monoclinic CrCaGe2O6 (P21/c) by r2SCAN+U shifted to the HSE06 gap -> refractive index at long wavelengths 1.87, electronic permittivity 3.50, refractive index at 589 nm 1.94, birefringence at long wavelengths 0.033, birefringence at 589 nm 0.072, onset of direct absorption at 1 per μm 2.47 eV
orthorhombic Ti5La4O2S12 (Amm2) by r2SCAN shifted to the HSE06 gap -> refractive index at long wavelengths 3.07, electronic permittivity 9.43, refractive index at 589 nm 2.71, birefringence at long wavelengths 0.208, birefringence at 589 nm 0.150, onset of direct absorption at 1 per μm 1.21 eV
monoclinic USrNa2Br8 (P2/m) by r2SCAN+U shifted to the HSE06 gap -> refractive index at long wavelengths 1.75, electronic permittivity 3.05, refractive index at 589 nm 1.79, birefringence at long wavelengths 0.042, birefringence at 589 nm 0.047, Abbe number 23
Cs6Br2ClF3 (C2/m) by r2SCAN+rVV10 shifted to the HSE06 gap -> refractive index at long wavelengths 1.61, electronic permittivity 2.60, refractive index at 589 nm 1.63, birefringence at long wavelengths 0.023, birefringence at 589 nm 0.025, Abbe number 47
monoclinic BaAgC2O6 (C2/c) by r2SCAN shifted to the HSE06 gap -> refractive index at long wavelengths 2.26, electronic permittivity 5.10, refractive index at 589 nm 1.91, birefringence at long wavelengths 0.853, birefringence at 589 nm 1.841, onset of direct absorption at 1 per μm 1.58 eV
monoclinic V4HgCl8 (C2/m) by r2SCAN+U shifted to the HSE06 gap -> refractive index at long wavelengths 1.95, electronic permittivity 3.81, refractive index at 589 nm 2.01, birefringence at long wavelengths 0.077, birefringence at 589 nm 0.099, Abbe number 22
trigonal V2AcCs3S8 (P-3m1) by r2SCAN+rVV10 shifted to the HSE06 gap -> refractive index at long wavelengths 2.30, electronic permittivity 5.28, refractive index at 589 nm 2.66, birefringence at long wavelengths 0.046, birefringence at 589 nm 0.027, onset of direct absorption at 1 per μm 2.34 eV
rhombohedral NbInO3 (R-3) by r2SCAN shifted to the HSE06 gap -> refractive index at long wavelengths 2.37, electronic permittivity 5.62, refractive index at 589 nm 2.69, birefringence at long wavelengths 0.125, birefringence at 589 nm 0.167, onset of direct absorption at 1 per μm 2.21 eV
orthorhombic NiP3O9 (Pbcm) by r2SCAN+U shifted to the HSE06 gap -> refractive index at long wavelengths 1.72, electronic permittivity 2.95, refractive index at 589 nm 1.84, birefringence at long wavelengths 0.220, birefringence at 589 nm 0.341, onset of direct absorption at 1 per μm 2.54 eV
monoclinic Al2MnI6Br2 (C2/m) by r2SCAN+U+rVV10 shifted to the HSE06 gap -> refractive index at long wavelengths 1.97, electronic permittivity 3.88, refractive index at 589 nm 2.03, birefringence at long wavelengths 0.064, birefringence at 589 nm 0.071, Abbe number 22
triclinic ScPS4 (P-1) by r2SCAN+rVV10 shifted to the HSE06 gap -> refractive index at long wavelengths 2.40, electronic permittivity 5.76, refractive index at 589 nm 2.53, birefringence at long wavelengths 0.226, birefringence at 589 nm 0.272, Abbe number 13
orthorhombic La2SrTe4 (Imma) by r2SCAN+rVV10 shifted to the HSE06 gap -> refractive index at long wavelengths 2.61, electronic permittivity 6.81, refractive index at 589 nm 3.10, birefringence at long wavelengths 0.066, birefringence at 589 nm 0.232, onset of direct absorption at 1 per μm 2.19 eV
beta-AgI by r2SCAN+rVV10 shifted to the HSE06 gap -> refractive index at long wavelengths 2.14, electronic permittivity 4.59, refractive index at 589 nm 2.26, birefringence at long wavelengths 0.010, birefringence at 589 nm 0.010, onset of direct absorption at 1 per μm 2.56 eV; vs experimental value: refractive index 2.22 (printed as n_e), electronic permittivity 4.2 (β (wurtzite)), size of the birefringence 0.01 (iodyrite, single crystal, at 589 nm)
rhombohedral VHgF6 (R-3) by r2SCAN shifted to the HSE06 gap -> refractive index at long wavelengths 1.67, electronic permittivity 2.79, refractive index at 589 nm 1.70, birefringence at long wavelengths 0.057, birefringence at 589 nm 0.062, Abbe number 24
triclinic Mo2P3O12 (P1) by r2SCAN+U shifted to the HSE06 gap -> refractive index at long wavelengths 1.98, electronic permittivity 3.93, refractive index at 589 nm 2.02, birefringence at long wavelengths 0.122, birefringence at 589 nm 0.201, onset of direct absorption at 1 per μm 1.34 eV
rhombohedral WSr3O6 (R-3) by r2SCAN shifted to the HSE06 gap -> refractive index at long wavelengths 1.92, electronic permittivity 3.70, refractive index at 589 nm 1.97, birefringence at long wavelengths 0.021, birefringence at 589 nm 0.022, Abbe number 28